When Ca4AsPO [I4mm, No. 107] is calculated with PBEsol, the lowest optical phonon at the zone centre (negative if imaginary) is 102.6 cm⁻¹, the mean electronic relative permittivity is 7.860, the mean lattice thermal conductivity at 300 K is 1.973 W/(m K), the lattice thermal conductivity across the c axis at 300 K is 2.198 W/(m K), the lattice thermal conductivity along the c axis at 300 K is 1.522 W/(m K) and the mean lattice thermal conductivity at 300 K with a single isotope of each element is 1.982 W/(m K). When TaCo2B4 [Immm, No. 71] is calculated with PBEsol, the lowest optical phonon at the zone centre (negative if imaginary) is 172.1 cm⁻¹. When an aluminum monovacancy (V(Al)) in ScAlTeO6 [P-31c, No. 163] is calculated with HSE06 (remark: further charges may be stable), the transition level above valence band (+2/+1) is 1.08 eV, the transition level below conduction band (+2/+1) is 4.21 eV, the transition level above valence band (+1/-1) is 1.47 eV, the transition level below conduction band (+1/-1) is 3.82 eV, the transition level above valence band (-1/-3) is 1.95 eV and the transition level below conduction band (-1/-3) is 3.34 eV. When RbSmS2 [R-3m, No. 166] is calculated with HSE06 (remark: 4f levels left out), the calculated least direct gap is 3.72 eV. We ran r²SCAN on Ag3MnCr2Se6 [C2/m, No. 12] and found that its mean Bader charge (Ag) is 0.45 e, its mean Bader charge (Mn) is 1.19 e, its mean Bader charge (Cr) is 1.25 e and its mean Bader charge (Se) is -0.84 e. We ran r²SCAN+rVV10 on Ag2MnV2Te6 [C2/m, No. 12] and found that its states at the Fermi level per eV per atom of its element (Ag 4d) is 0.044, its states at the Fermi level per eV per atom of its element (Mn 3d) is 0.17, its states at the Fermi level per eV per atom of its element (V 3d) is 0.68, its states at the Fermi level per eV per atom of its element (Te 5s) is 0.007 and its states at the Fermi level per eV per atom of its element (Te 5p) is 0.29. When Co2NiAl3 [P4/mmm] is calculated with HSE06 (remark: without LO-TO splitting), the highest zone-center phonon frequency is 416 cm⁻¹. We ran r²SCAN on CsSbO2 [C2/c, No. 15] (T = 300 K) and found that its frequency below which heat is carried (50%) is 43 cm-1 and its frequency below which heat is carried (90%) is 329 cm-1.